First-principles data

Formula & Symmetry & Theory & Hull distance [meV atom⁻¹] & Cohesion energy [eV per atom] & Fermi-level density of states [per eV per atom] & γ_bare [mJ/(mol K²)] & Calculated density [g/cm³] & Formation energy E_f calculated with spin–orbit coupling (SOC) [eV per atom] \\
\hline
Ti3Fe2Sn3 & P-62m & r2SCAN & 95 & 4.33 & 0.35 & 6.56 & 7.39 & -0.180 \\
Ca2Pt4Ga3As & P-4m2 & r2SCAN & 61 & 4.73 & 0.29 & 6.9 & 10.17 & -0.883 \\